Simulation summary

LDA run on MgCd3Se2S2 [Cmm2] finished: mean electron mass = 0.12 electron masses
r2SCAN+U run on Cs2InV2F7 [I4/mmm, tetragonal] finished: mean electron mass = 0.71 electron masses